GaAlBAs3 (Imm2), (1 0 0) facet, 3.8-Å-thick slab
functional: GGA-PBEsol
CBM depth below vacuum: 3.9 eV

Ca2RuH6 (Fm-3m), at 300 K
functional: r²SCAN
3rd-order/2nd-order force ratio in percent for thermal displacements with classical statistics: 18
coherences' conductivity κC as a percentage of total lattice thermal conductivity: 1

aluminum niobium oxide (AlNbO3) (P321)
functional: r²SCAN
mean atomic volume: 10 A^3/atom

cesium hafnium telluride (Cs4HfTe4) (I-42m)
functional: r2SCAN+rVV10
calculated min. direct gap: 2.60 eV
calculated energy gap including spin-orbit interaction: 2.44 eV